First-principles data

1. Y4AsS3 (Pm-3m): r2SCAN λ at the reflectance dip 480 nm, dip reflectance 9 %
2. moskvinite KNa$_{2}$YSi$_{6}$O$_{15}$, Zr atom occupying an Y lattice site, in the growth limit that most favours this defect: r2SCAN with HSE06 band edges (remark: further charges may be stable) E$_{form}$ at the VBM (q = +1) -4.43 eV
3. LiCu2PdCl6 (P1): r2SCAN shifted to the HSE06 gap calculated absorption onset relative to the band gap 0.00 eV, direct absorption onset at α = 10 μm⁻¹ 0.78 eV, photovoltaic efficiency limit of a 0.5 μm film from direct optical transitions 25.0 %
4. C3H9IPb (P21/m): HSE06+BSE binding energy of the lowest zero-momentum exciton 0.873 eV, lowest bright exciton energy 3.175 eV, refractive index at λ = 589 nm from the Bethe–Salpeter equation 2.303
5. Sc3SeS2 (Immm), compare: mixture: RPBE against the same mixture relaxed again RPBE reaction energy for formation from the competing phases 55 meV atom⁻¹
6. Al$_{2}$O$_{3}$(01$\bar{1}$2) [R$\bar{3}$c] grown on K$_{2}$SnCl$_{6}$(100) [Fm$\bar{3}$m]: r2SCAN+rVV10 with HSE06 band edges band offset VBM(Al$_{2}$O$_{3}$) − VBM(K$_{2}$SnCl$_{6}$) 1.69 eV, band offset CBM(Al$_{2}$O$_{3}$) − CBM(K$_{2}$SnCl$_{6}$) 6.19 eV
7. scandium nickel germanide (ScNiGe) (Pnma): r2SCAN imaginary part of the interband dielectric function averaged over 800–2500 nm 21.2, mean absorption cross section per unit volume of a small sphere in water at wavelengths from 700 to 1350 nm 6.9 μm² per μm³, mean absorption cross section per unit volume of a small sphere in water at wavelengths from 400 to 700 nm 14.8 μm² per μm³
8. ordered Sr$_{0.5}$Ca$_{0.5}$Au$_{3}$ (Pm$\bar{3}$): r2SCAN (remark: elastically unstable) elastic modulus c$_{11}$ 142 GPa, elastic modulus c$_{12}$ 47.1 GPa, elastic modulus c$_{44}$ -17.7 GPa